{"formula": "cubic RuCrCoGa", "sg": "F-43m", "xc": "r2SCAN+rVV10", "average volume per atom [A^3/atom]": 12}
{"formula": "BaTi5O11", "sg": "P21/c", "xc": "DFT-r2SCAN", "elastic tensor component C11 [GPa]": 245, "elastic tensor component C12 [GPa]": 106, "elastic tensor component C13 [GPa]": 79.7, "elastic tensor component C22 [GPa]": 234, "elastic tensor component C23 [GPa]": 69.7, "elastic tensor component C33 [GPa]": 273}
{"formula": "trigonal CaZnMnF6", "sg": "P-31c", "xc": "r2SCAN+U", "enthalpy of formation [eV per atom]": -3.2}
{"formula": "C14H16N2O", "sg": "P-1", "xc": "r2SCAN+rVV10 shifted to the HSE06 gap", "direct optical absorption onset E_onset at 10 μm⁻¹ [eV]": 3.36, "linear absorption coefficient (direct transitions, 589 nm) [per μm]": 0.00, "ideal solar conversion efficiency of a 0.5 micron thick PV cell without phonon-assisted absorption [%]": 2.2}